First-principles data

We ran LDA on PbGeBr4 in #10 and found that its unit cell volume is 177.7 Å³ and its number of formula units Z is 1.

When LaAg2Zn in #166 is calculated with PET-OMat-S (machine-learned potential), the unit cell volume (hexagonal axes, 12 atoms) is 276.8 Å³.

We ran SevenNet-l3i5 (machine-learned potential) on B2 RhFe and found that its unit cell volume (2 atoms) is 27.49 Å³.

When CaPu2Cl8 in #12 is calculated with r2SCAN+rVV10, the unit cell volume (22 atoms) is 575.3 Å³ and the volume per atom is 26.15 Å³.

We ran r2SCAN on Si3ON3H in #6 and found that its unit cell volume is 216.3 Å³, its number of formula units Z is 2 and its volume per atom is 13.52 Å³.

When SrCdSbH in #156 is calculated with r2SCAN, the unit cell volume is 96.80 Å³ and the number of atoms in the cell is 4.

When CdInGaSnP4 in I-4 is calculated with HSE06+D3, the unit cell volume (16 atoms) is 371.4 Å³.

When lithium metagermanate in #36 is calculated with r2SCAN0, the unit cell volume (24 atoms) is 248.4 Å³.

When t-selenium is calculated with optB88-vdW (remark: doubtful: it relaxed to a cell whose proportions differ from the given one's by over 8%), the unit cell volume (3 atoms) is 77.61 Å³.

When TiW3 in #166 is calculated with MACE-MPA-0 (machine-learned potential), the unit cell volume (hexagonal axes, Z = 3) is 192.2 Å³ and the volume per atom is 16.02 Å³.

When InCuAl2O4 in #187 is calculated with r2SCAN, the unit cell volume is 86.55 Å³, the number of atoms in the cell is 8 and the volume per atom is 10.82 Å³.

We ran r2SCAN on Sr5CaO6 in #12 and found that its unit cell volume is 398.6 Å³, its number of atoms in the cell is 24 and its volume per atom is 16.61 Å³.

When cubic perovskite BaSiO3 in Pm-3m is calculated with r2SCAN+rVV10, the unit cell volume is 54.05 Å³, the number of formula units Z is 1 and the volume per atom is 10.81 Å³.

When double perovskite cesium sodium indium chloride is calculated with PET-OMat-S (machine-learned potential), the unit cell volume (40 atoms) is 1244 Å³.

When CsPd2Rh2O8 in #11 is calculated with r2SCAN, the unit cell volume (26 atoms) is 457.6 Å³ and the volume per atom is 17.60 Å³.

When Ag24FeSb7O32 in #1 is calculated with HSEsol, the unit cell volume is 855.0 Å³ and the number of atoms in the cell is 64.

We ran HSE06 on CsCd4As3 in #166 and found that its unit cell volume (hexagonal axes) is 684.2 Å³ and its number of formula units Z is 3.

We ran r2SCAN+rVV10 on HoSb in Fm-3m and found that its unit cell volume (8 atoms) is 231.2 Å³.

We ran r2SCAN on RhSbP in #14 and found that its unit cell volume is 222.0 Å³ and its number of formula units Z is 4.

We ran PBEsol+D3(BJ) on Mg2Al2Se3Te2 in #164 and found that its unit cell volume (Z = 1) is 225.6 Å³ and its volume per atom is 25.07 Å³.

When W4Si3 in #191 is calculated with r2SCAN, the unit cell volume (Z = 1) is 97.51 Å³.

We ran PET-OMat-S (machine-learned potential) on TiCr5Tl2 in #115 and found that its unit cell volume is 121.7 Å³, its number of formula units Z is 1 and its volume per atom is 15.21 Å³.

When Ti6CoZn in I4/mmm is calculated with PBEsol, the unit cell volume (16 atoms) is 242.7 Å³.

When Ag6InO8(NO3) in #42 is calculated with r2SCAN, the unit cell volume is 969.0 Å³, the number of formula units Z is 4 and the volume per atom is 12.75 Å³.